Calculated properties

* B2 VMn: r²SCAN colour parameter L* 74, a* coordinate in CIELAB color space 2, yellowness (b*) -2, C* (CIELAB color) 3
* calcium cyanamide (CaCN₂) (R3̄m): r²SCAN+rVV10 magnetization M 0.00 μB per atom
* Nb6Cr5Ni (Immm), -3.6% uniaxial strain along [001]: HSE volume 14.4 A^3/atom
* palladium monotelluride (101̄0)/scandium oxide (110) interface: r²SCAN+rVV10 d_min (film–substrate) 2.03 angstrom, interface dipole (ID) 0.87 eV
* Ta2MoMn (Fm-3m): r²SCAN Ta 5d partial density of states at the Fermi level per eV per Ta atom 0.21, Mo 4d partial density of states at the Fermi level per eV per Mo atom 0.30, Mn 3d partial density of states at the Fermi level per eV per Mn atom 0.54
* Cr₂FeN (Cmcm): r²SCAN ρλ figure of merit along the worst transport axis 117 ×10⁻¹⁶ Ω m²
* Ag₂CrInO₄ (C2/m): LDA (remark: not the ground state) calculated energy gap 0.20 eV
* manganese (Mn) (Im3̄m): r²SCAN calculated energy gap 0.00 eV; vs experiment: Mn (β, P4132): band gap 0 eV (metallic, no gap)
* RbKS (P4/nmm): HSE density 2.545 g/cc, mean distance to the closest neighbouring atom 3.177 angstrom, lattice parameter a 5.008 angstrom, lattice parameter c 8.150 angstrom, mean distance d_avg of the 4 nearest atoms from the K site 3.144 angstrom
* BaIrZnGa₂(100) surface (P4/mmm), terminated by BaGa over IrZnGa and, on the other side, terminated by IrZnGa over BaGa: r²SCAN average surface energy 0.86 J m⁻², isotropic part of the mean tensile surface stress 2.0 N/m
* La(H₂PO₂)₃·H₂O (P1̄): r²SCAN+rVV10 and r²SCAN electron Fröhlich coupling constant 5.79, Fröhlich coupling constant α for holes 15.0, mean LO phonon frequency ω_LO 47 meV
* C16Co3CrNO14 (P21/m): HSE calculated energy gap 2.83 eV
* perovskite NdRhO₃: r²SCAN compression modulus 201 GPa
* Sr₂P₂TeO₉ (P1̄), holes: r²SCAN+SOC (remark: The holes are so heavy that they may hop rather than move in bands, which the calculation assumes) thermoelectric power at 300 K and a carrier density of 1e+18 cm⁻³ 687 uV/K, thermoelectric power at 300 K and a carrier density of 1e+19 cm⁻³ 489 uV/K, thermoelectric power at 300 K and a carrier density of 1e+20 cm⁻³ 292 uV/K, thermoelectric power at 300 K and a carrier density of 1e+21 cm⁻³ 100 uV/K
* Sc₃Mg₂Co (Cmmm): r²SCAN compression modulus 50 GPa
* Si2ON2 (Cmc21), As on Si's site, in the growth that favours it most: r²SCAN with HSE06 band edges (remark: further charges may be stable) defect formation energy of the +1 charge state for E_F at the valence band edge 1.10 eV, defect formation energy of the 0 charge state for E_F at the valence band edge 4.80 eV, defect formation energy of the -1 charge state for E_F at the valence band edge 8.33 eV, defect formation energy of the -2 charge state for E_F at the valence band edge 14.24 eV, defect formation energy of the -3 charge state for E_F at the valence band edge 19.59 eV
* monoclinic hafnium oxide, pair made of a titanium-on-hafnium substitution and a hafnium monovacancy: PBE0 (remark: the host may rearrange around Ti_Hf–v_Hf(0); the host may rearrange around Ti_Hf–v_Hf(-1); Ti_Hf–v_Hf can rearrange into a lower defect) (0/-) CTL above the VBM 2.31 eV
* BaLuAgSe₃ (Cmcm): r²SCAN+rVV10 energy above the hull (EAH) 0.0 meV atom⁻¹, cohesive energy 4.77 eV/atom, density 6.99 g/cc
* LiCoTiSe₃ (P2₁/m): r²SCAN magnetization M 0.00 μB per atom
* Ti₂FeNiPt₂Al₂ (P4̄m2): r²SCAN electric field gradient V_zz at Al -0.28 ×10²¹ V/m², η_Q(Al) 0.80, Al NQCC (absolute value) 1.00 MHz, frequency of the uppermost Al NQR line 0.273 MHz
* MgTi₂O₂(PO₄)₂ (P2₁/c), nitrogen-on-oxygen substitution, lattice site 4e (0.26, 0.51, 0.18), growth environment where the defect forms most readily: r²SCAN with HSE06 band edges defect formation energy of the 0 charge state for E_F at the valence band edge 2.52 eV, defect formation energy of the -1 charge state for E_F at the valence band edge 4.85 eV
* FeP5O15 (P21/m): r²SCAN+U+rVV10 depth of the opposite-spin VBM below the overall VBM 0.09 eV, width of the fully spin-polarized energy window above the CBM 5.47 eV
* Ca₃MoO₆ (C2/m): r²SCAN shifted to the HSE06 gap direct absorption edge (α = 1 μm⁻¹) 4.04 eV, calculated absorption onset relative to the band gap 0.31 eV, direct absorption edge (α = 10 μm⁻¹) 4.15 eV, coefficient of direct absorption for 589 nm light 0.00 per μm, ideal solar cell efficiency for a 0.5 μm thick absorber with direct absorption only 0.1 %
* Sc₂Hf₂O₇ (Fd3̄m): SevenNet-l3i5 (machine-learned potential) compression modulus 168 GPa